YPo (Fm-3m) / r2SCAN+rVV10 / lightness (L*): 50 / redness (a*): 27 / CIELAB b*: -1 / C* value in CIELAB color space: 27
Y2IrPd (Fm-3m) / r²SCAN / lightness (L*): 78 / redness (a*): 1 / CIELAB b*: 16 / C* value in CIELAB color space: 16
intermetallic HfCo4Rh (F-43m, No. 216) / r²SCAN / lightness (L*): 79 / redness (a*): 4 / CIELAB b*: -2 / C* value in CIELAB color space: 4
intermetallic La3Ni8Ag (R3m, No. 160) / r²SCAN / lightness (L*): 79 / redness (a*): -1 / CIELAB b*: 3 / C* value in CIELAB color space: 3
Sr3Mn2RuO9 (strontium manganese ruthenium oxide) (P-3m1, No. 164) / r2SCAN+U / lightness (L*): 56 / redness (a*): -3 / CIELAB b*: -2 / C* value in CIELAB color space: 4
intermetallic CaZn6Ga2 (P4/mmm, No. 123) / r²SCAN / lightness (L*): 85 / redness (a*): 1 / CIELAB b*: -3 / C* value in CIELAB color space: 3
Pd12Sn3Sb (P4/mmm) / r²SCAN / lightness (L*): 85 / redness (a*): 0.00 / CIELAB b*: 3 / C* value in CIELAB color space: 3
Sr2Au4InGe3 (strontium gold indium germanide) (P-4m2, No. 115) / r²SCAN / lightness (L*): 76 / redness (a*): 1 / CIELAB b*: 3 / C* value in CIELAB color space: 3
intermetallic Zr2Ni3Al5 (Cmc21, No. 36) / r²SCAN / lightness (L*): 77 / redness (a*): 1 / CIELAB b*: 5 / C* value in CIELAB color space: 5
intermetallic Ca4Ag3Bi8 (P-4m2, No. 115) / r2SCAN+rVV10 / lightness (L*): 80 / redness (a*): 12 / CIELAB b*: 21 / C* value in CIELAB color space: 24
intermetallic MnRhZn2 (Fm-3m, No. 225) / r²SCAN / lightness (L*): 80 / redness (a*): 0.00 / CIELAB b*: -3 / C* value in CIELAB color space: 3
Pd2PtAg9 (P4/mmm) / r²SCAN / lightness (L*): 82 / redness (a*): 1 / CIELAB b*: 12 / C* value in CIELAB color space: 13